Calculated properties

Calculations on conduction-band electrons in InSiS₃ in P3̄1m, #162 with HSE06 with spin–orbit coupling yield a maximum S²σ/τ at room temperature for abs(S) ≥ 100 μV/K of 1.9 ×10¹⁰ W/(m K² s) and a maximum S²σ/τ at 600 K for abs(S) ≥ 100 μV/K of 6.1 ×10¹⁰ W/(m K² s).

Calculations on electrons in C12H12CdCl2N2O2 in P-1 with r2SCAN with spin–orbit coupling yield a maximum PF/τ at room temperature of 5.3 ×10¹⁰ W/(m K² s), a maximum PF/τ at 600 K of 7.8 ×10¹⁰ W/(m K² s) and a maximum PF/τ at 900 K of 8.5 ×10¹⁰ W/(m K² s).

Calculations on conduction-band electrons in Tm₂S₃ in R3̄c, #167 with r2SCAN with spin–orbit coupling yield a maximum PF/τ at room temperature of 32 ×10¹⁰ W/(m K² s), a maximum PF/τ at 600 K of 56 ×10¹⁰ W/(m K² s) and a maximum PF/τ at 900 K of 70 ×10¹⁰ W/(m K² s).

With HSE06 with spin–orbit coupling, we obtain for p-type conduction in YZnInSe₃ in Cmcm, #63 a maximum PF/τ at room temperature of 5.8 ×10¹⁰ W/(m K² s), a maximum PF/τ at 600 K of 15 ×10¹⁰ W/(m K² s) and a maximum PF/τ at 900 K of 23 ×10¹⁰ W/(m K² s).